We ran DFT-r2SCAN on GeO14Sc4Si3 in R-3m, rhombohedral and found that its volume of the conventional unit cell (hexagonal axes) is 619.6 Å³, its number of formula units Z is 3 and its volume per atom is 9.388 Å³.
When Se5Sn3Te3Zr in P3m1, trigonal is calculated with DFT (LDA), the unit cell volume is 323.5 Å³ and the number of formula units Z is 1.
We ran PET-OMat-S (machine-learned potential) on AsGa2P in Ima2, orthorhombic and found that its conventional cell volume is 713.4 Å³ and its number of atoms in the cell is 32.
When GeRhZr in Pnma, orthorhombic is calculated with DFT-r2SCAN, the unit cell volume (Z = 4) is 200.5 Å³ and the volume per atom is 16.71 Å³.
When C3PZr4 in Pm-3m, cubic is calculated with WC, the unit cell volume (Z = 1) is 113.6 Å³.
We ran DFT-r2SCAN on In4N3Sb in R3m, rhombohedral and found that its cell volume (hexagonal axes, Z = 3) is 478.0 Å³.
We ran DFT-PBEsol on AgCuPdSn in F-43m and found that its unit cell volume (Z = 4) is 254.3 Å³.
We ran DFT-HSE06 on Ca2MgRu2 in Immm, orthorhombic and found that its cell volume is 218.8 Å³ and its number of atoms in the cell is 10.
When BiSb3SeTe5 in Cm, monoclinic is calculated with PBE+D3, the unit cell volume (20 atoms) is 650.3 Å³.
When Hf3InO in Cmcm, orthorhombic is calculated with DFT-PBEsol, the volume of the conventional unit cell (20 atoms) is 345.1 Å³.
When NaAlPb2O6 in R3 is calculated with MS-PBEl, the unit cell volume (hexagonal axes) is 379.4 Å³ and the number of atoms in the cell is 30.
When AsGaS2Te in Imm2 is calculated with DFT-r2SCAN, the cell volume (Z = 4) is 553.4 Å³.
We ran DFT-HSE06 on Ge7O16Si in Immm, orthorhombic and found that its unit cell volume is 435.8 Å³ and its number of formula units Z is 2.
We ran DFT-PBEsol on N5Ta3W2 in P-6m2, hexagonal and found that its unit cell volume (Z = 1) is 104.0 Å³ and its volume per atom is 10.40 Å³.
When CuF6Mn2 in P2, monoclinic is calculated with r2SCAN+U, the unit-cell volume (Z = 2) is 221.6 Å³.
When Cl12Fe12HgO13 in P21/m, monoclinic is calculated with r2SCAN+U+rVV10, the conventional cell volume is 1425 Å³, the number of formula units Z is 2 and the volume per atom is 18.75 Å³.